Simulation summary

Q: What does r2SCAN + SOC give for electrons in BaAuSe3 (space group P21/m) (remark: The undoped crystal's own electrons and holes change the coefficient by 10 μV/K or more up to 10²¹ per cm³ at 300 K, up to 10²¹ at 600 K and up to 10²¹ at 900 K, and the second set's often at heavier doping and lower temperature too. Those values, of which some even have their sign reversed, hang on the overlap, and on giving electrons and holes the same relaxation time. r2SCAN can close a real gap. HSE06 gives these bands no gap)?
A: The Seebeck coefficient S at T = 900 K and doping concentration 1e+18 cm⁻³ is 1 μV K⁻¹, the Seebeck coefficient S at T = 900 K and doping concentration 1e+19 cm⁻³ is 1 μV K⁻¹, the Seebeck coefficient S at T = 900 K and doping concentration 1e+20 cm⁻³ is 2 μV K⁻¹ and the Seebeck coefficient S at T = 900 K and doping concentration 1e+21 cm⁻³ is 8 μV K⁻¹.

Q: What does HSE06 + SOC give for electrons in the conduction band of h-BN (space group P63/mmc)?
A: The Seebeck coefficient S at T = 900 K and doping concentration 1e+18 cm⁻³ is -743 μV K⁻¹, the Seebeck coefficient S at T = 900 K and doping concentration 1e+19 cm⁻³ is -545 μV K⁻¹, the Seebeck coefficient S at T = 900 K and doping concentration 1e+20 cm⁻³ is -348 μV K⁻¹ and the Seebeck coefficient S at T = 900 K and doping concentration 1e+21 cm⁻³ is -165 μV K⁻¹.

Task: estimate the HSE06 + SOC result for p-type carriers in barium zirconium oxide BaZrO3 (space group R-3c).
Answer: Seebeck coefficient S at T = 900 K and doping concentration 1e+18 cm⁻³ 847 μV K⁻¹, Seebeck coefficient S at T = 900 K and doping concentration 1e+19 cm⁻³ 648 μV K⁻¹, Seebeck coefficient S at T = 900 K and doping concentration 1e+20 cm⁻³ 450 μV K⁻¹ and Seebeck coefficient S at T = 900 K and doping concentration 1e+21 cm⁻³ 252 μV K⁻¹

Q: What does r2SCAN + SOC give for p-type carriers in Bi2Ge3Te6 (space group R3m) (remark: The undoped crystal's own electrons and holes change the coefficient by 10 μV/K or more up to 10²⁰ per cm³ at 300 K, up to 10²⁰ at 600 K and up to 10²⁰ at 900 K, and the second set's often at heavier doping and lower temperature too. Those values, of which some even have their sign reversed, hang on the overlap, and on giving electrons and holes the same relaxation time. r2SCAN can close a real gap. HSE06 gives these bands no gap)?
A: The Seebeck coefficient S at T = 900 K and doping concentration 1e+21 cm⁻³ is 45 μV K⁻¹.

Task: estimate the HSE06 + SOC result for electrons in Ba2Bi2O2S3 (space group C2/m).
Answer: Seebeck coefficient S at T = 900 K and doping concentration 1e+18 cm⁻³ -680 μV K⁻¹, Seebeck coefficient S at T = 900 K and doping concentration 1e+19 cm⁻³ -481 μV K⁻¹, Seebeck coefficient S at T = 900 K and doping concentration 1e+20 cm⁻³ -282 μV K⁻¹ and Seebeck coefficient S at T = 900 K and doping concentration 1e+21 cm⁻³ -76 μV K⁻¹

Task: estimate the HSE06 + SOC result for holes in BaCuScTe3 (space group Cmcm).
Answer: Seebeck coefficient S at T = 900 K and doping concentration 1e+18 cm⁻³ 246 μV K⁻¹, Seebeck coefficient S at T = 900 K and doping concentration 1e+19 cm⁻³ 329 μV K⁻¹ and Seebeck coefficient S at T = 900 K and doping concentration 1e+20 cm⁻³ 173 μV K⁻¹

Q: What does r2SCAN + SOC give for p-type carriers in Ag3VSe2S2 (space group Cmm2) (remark: The undoped crystal's own electrons and holes change the coefficient by 10 μV/K or more up to 10¹⁸ per cm³ at 600 K and up to 10¹⁹ at 900 K, and the second set's often at heavier doping and lower temperature too. Those values hang on the gap, and on giving electrons and holes the same relaxation time. r2SCAN usually makes a gap too narrow. HSE06 gives these bands a gap of 1.57 eV)?
A: The Seebeck coefficient S at T = 900 K and doping concentration 1e+18 cm⁻³ is 429 μV K⁻¹, the Seebeck coefficient S at T = 900 K and doping concentration 1e+19 cm⁻³ is 462 μV K⁻¹, the Seebeck coefficient S at T = 900 K and doping concentration 1e+20 cm⁻³ is 329 μV K⁻¹ and the Seebeck coefficient S at T = 900 K and doping concentration 1e+21 cm⁻³ is 147 μV K⁻¹.

Q: What does HSE06 give for p-type carriers in potassium terbium sulfide KTbS2 (space group R-3m)?
A: The Seebeck coefficient S at T = 900 K and doping concentration 1e+18 cm⁻³ is 716 μV K⁻¹, the Seebeck coefficient S at T = 900 K and doping concentration 1e+19 cm⁻³ is 518 μV K⁻¹, the Seebeck coefficient S at T = 900 K and doping concentration 1e+20 cm⁻³ is 323 μV K⁻¹ and the Seebeck coefficient S at T = 900 K and doping concentration 1e+21 cm⁻³ is 153 μV K⁻¹.

Q: What does HSE06 + SOC give for holes in Ca2SiS4 (space group Pnma)?
A: The Seebeck coefficient S at T = 900 K and doping concentration 1e+18 cm⁻³ is 734 μV K⁻¹, the Seebeck coefficient S at T = 900 K and doping concentration 1e+19 cm⁻³ is 536 μV K⁻¹, the Seebeck coefficient S at T = 900 K and doping concentration 1e+20 cm⁻³ is 339 μV K⁻¹ and the Seebeck coefficient S at T = 900 K and doping concentration 1e+21 cm⁻³ is 155 μV K⁻¹.

Task: estimate the HSE06 + SOC result for holes in Ag2GeS3 (space group Imm2).
Answer: Seebeck coefficient S at T = 900 K and doping concentration 1e+18 cm⁻³ 223 μV K⁻¹, Seebeck coefficient S at T = 900 K and doping concentration 1e+19 cm⁻³ 470 μV K⁻¹, Seebeck coefficient S at T = 900 K and doping concentration 1e+20 cm⁻³ 281 μV K⁻¹ and Seebeck coefficient S at T = 900 K and doping concentration 1e+21 cm⁻³ 94 μV K⁻¹

Q: What does r2SCAN + SOC give for holes in alpha-BeH2 (space group Ibam)?
A: The Seebeck coefficient S at T = 900 K and doping concentration 1e+18 cm⁻³ is 806 μV K⁻¹, the Seebeck coefficient S at T = 900 K and doping concentration 1e+19 cm⁻³ is 608 μV K⁻¹, the Seebeck coefficient S at T = 900 K and doping concentration 1e+20 cm⁻³ is 410 μV K⁻¹ and the Seebeck coefficient S at T = 900 K and doping concentration 1e+21 cm⁻³ is 217 μV K⁻¹.

Task: estimate the r2SCAN + SOC result for p-type carriers in lithium calcium hafnium fluoride Li2CaHfF8 (space group I-4) (remark: The holes are so heavy that they may hop rather than move in bands, which the calculation assumes).
Answer: Seebeck coefficient S at T = 900 K and doping concentration 1e+18 cm⁻³ 902 μV K⁻¹, Seebeck coefficient S at T = 900 K and doping concentration 1e+19 cm⁻³ 703 μV K⁻¹, Seebeck coefficient S at T = 900 K and doping concentration 1e+20 cm⁻³ 505 μV K⁻¹ and Seebeck coefficient S at T = 900 K and doping concentration 1e+21 cm⁻³ 305 μV K⁻¹